Simulation summary

DFT (r2SCAN) predicts that CoFe₅ (space group P2/m) has a unit-cell volume (Z = 1) of 69.30 Å³.
hybrid DFT (HSE06) predicts that HfNF (space group P2₁/c) has a unit cell volume of 150.1 Å³ and a number of atoms in the cell of 12.
hybrid DFT (HSE06) predicts that Sc2GaAlN4 (space group P4/mmm) has a unit-cell volume of 81.98 Å³, a number of formula units Z of 1 and a volume per atom of 10.25 Å³.
r²SCAN+U gives NiCuF₆ (space group P1̄) a unit cell volume of 86.08 Å³ and a number of formula units Z of 1.
PET-MAD-S 1.6 (machine-learned potential) gives SnCa₃F₂ (space group Cmcm) a conventional cell volume of 555.8 Å³ and a number of atoms in the cell of 24.
DFT-PBE gives Pb2HfTiO6 (space group Pmm2) a conventional cell volume of 139.2 Å³ and a number of formula units Z of 1.
r²SCAN+rVV10 predicts that ZrReS2Te2 (space group P-6m2) has a conventional cell volume of 138.5 Å³ and a number of formula units Z of 1.
MACE-MPA-0 (machine-learned potential) predicts that AgHf₂ (space group I4/mmm) has a unit cell volume of 123.4 Å³ and a number of formula units Z of 2.
r²SCAN+D4 predicts that C₄N₄S (space group Cm) has a conventional cell volume of 355.1 Å³ and a number of atoms in the cell of 18.
PET-OMat-S (machine-learned potential) predicts that RuCaC (space group P4/nmm) has a cell volume of 114.6 Å³ and a number of atoms in the cell of 6.
AM05 gives Al₅Mo (space group P6₃22) a unit cell volume (Z = 2) of 181.6 Å³.
rev-vdW-DF2 predicts that MoS2 (space group P-62c) has a unit cell volume (Z = 26) of 1457 Å³.
r²SCAN+rVV10 gives SnGaNa (space group F4̄3m) a cell volume (Z = 4) of 284.3 Å³.
PET-OMAD-S (machine-learned potential) gives NbTaLi₂O₆ (space group Amm2) a cell volume V of 276.6 Å³ and a number of formula units Z of 2.
DFT-PBEsol gives Ga₂Co₃IrMn₂ (space group P4̄m2) a unit cell volume of 95.73 Å³, a number of atoms in the cell of 8 and a volume per atom of 11.97 Å³.
PET-OMat-S+D3(BJ) (machine-learned potential) gives CdYCsTe₃ (space group Cmcm) a unit cell volume (24 atoms) of 874.3 Å³.